DFT results

Crystal  Symmetry  Case  Method  Result
infinite-layer SrFeO2  -  -  r²SCAN+U  Sr c-axis RMS displacement at 298 K 0.075 Å; r.m.s. amplitude of thermal vibration of Sr transverse to the c-axis at T = 298 K 0.077 Å; Fe c-axis RMS displacement at 298 K 0.083 Å; r.m.s. amplitude of thermal vibration of Fe transverse to the c-axis at T = 298 K 0.064 Å; O c-axis RMS displacement at 298 K 0.111 Å; r.m.s. amplitude of thermal vibration of O transverse to the c-axis at T = 298 K 0.075 Å
Zn5Se4S  P3m1  -  r2SCAN  average volume of zinc atoms by Bader partitioning 14.3 Å^3; average volume of selenium atoms by Bader partitioning 30.4 Å^3; average volume of sulfur atoms by Bader partitioning 27.8 Å^3
Ba6Ag2O  P21/c  -  r2SCAN  G-modulus 7.4 GPa; Young's modulus 19.4 GPa; ν 0.31; theoretical density 4.82 g/cc; bulk modulus under hydrostatic loading 17.3 GPa; universal anisotropy 0.65
Be2GeO4  Pnma  temperature: 300  r2SCAN  c-axis κ_lat at room temperature from first-principles Boltzmann transport (r²SCAN) 53.92 W m-1 K-1; r2SCAN isotope effect P = (κ_pure − κ_nat)/κ_nat on the lattice thermal conductivity at room temperature 7.4 %
CuNiSe4  C2/m  -  r2SCAN  interband contribution to ε2 at 3 eV 8.1; interband contribution to ε2 at 5 eV 3.1
Ba2ZrTiN4  P4mm  -  PET-MAD-S 1.6 (machine-learned potential)  elastic stiffness c44 48.80 GPa; polycrystalline Poisson's ratio ν (Hill average) 0.294; longitudinal sound velocity vl (polycrystalline) 5.477 km s⁻¹; S-wave velocity of the polycrystalline material 2.960 km s⁻¹; elastic-constant Debye temperature TD 381.6 K
Li2SrIrF8  P-1  -  r2SCAN  electron DOS mass mde 26 mₑ; effective density of states for electrons at room temperature 3.3e+21 cm⁻³; energy separation to the next conduction band of the same spin 2.12 eV; mh* 39 mₑ; density of states effective mass of holes 19 mₑ; effective DOS Nv (T = 300 K) 2.1e+21 cm⁻³
KIn4I5  I4/m  -  r²SCAN+rVV10  electron effective mass 0.37 mₑ